Q: What does MS-B86bl give for Pt3AuZn4 (P4/mmm) (remark: doubtful: it includes the strain energy of another functional's geometry)?
A: The formation energy per atom is -0.49 eV per atom.

Q: What does HSE12s give for monoclinic Nb9Pd25Au2 (C2) (far pair)?
A: The average DOS within approximately ±0.4 eV of the Fermi level is 0.410 states/eV per atom.